Simulation summary

formula	space group	functional	result
Hf3AgC	Cmcm	r²SCAN	states at Fermi level with spin-orbit coupling 0.50 per eV per atom
WRu₂Ir	Cmcm	r²SCAN	states at Fermi level with spin-orbit coupling 0.65 per eV per atom; cohesive energy with spin-orbit coupling 6.79 eV/atom
Li₂IrSi₃	P6₃/mmc	r²SCAN	states at Fermi level with spin-orbit coupling 0.26 per eV per atom; cohesive energy with spin-orbit coupling 4.42 eV/atom
WMnIr₆	P4/mmm	r²SCAN	states at Fermi level with spin-orbit coupling 0.61 per eV per atom; cohesive energy with spin-orbit coupling 6.48 eV/atom
BiCoRhO₆	P312	r2SCAN+U	states at Fermi level with spin-orbit coupling 0.37 per eV per atom
Ti₄Nb₄Ir	I4/mmm	r²SCAN	states at Fermi level with spin-orbit coupling 1.37 per eV per atom; cohesive energy with spin-orbit coupling 5.83 eV/atom
SrPd₂Bi₂	C2/m	r2SCAN+rVV10	states at Fermi level with spin-orbit coupling 0.42 per eV per atom
Pt₂RhGe	Fmmm	r²SCAN	states at Fermi level with spin-orbit coupling 0.80 per eV per atom
BaIrIn	P21/c	r²SCAN	states at Fermi level with spin-orbit coupling 0.47 per eV per atom
Mg2Pt3Ga	R-3m	r²SCAN	states at Fermi level with spin-orbit coupling 0.23 per eV per atom
Ba₂Rh₃Ir₂B₄	Fmmm	r²SCAN	states at Fermi level with spin-orbit coupling 0.41 per eV per atom
NpSbTe	P4/nmm	r2SCAN+rVV10	states at Fermi level with spin-orbit coupling 0.19 per eV per atom
Sc₅TaIr₆	Immm	r²SCAN	states at Fermi level with spin-orbit coupling 0.29 per eV per atom; cohesive energy with spin-orbit coupling 6.49 eV/atom
Mg₂AgAu₄Sn	R-3m	r²SCAN	states at Fermi level with spin-orbit coupling 0.27 per eV per atom
Ca₂MnRh₄Sb₃	P-4m2	r²SCAN	states at Fermi level with spin-orbit coupling 0.50 per eV per atom
SrLaNi₂Sb₂	P-3m1	r²SCAN	states at Fermi level with spin-orbit coupling 0.33 per eV per atom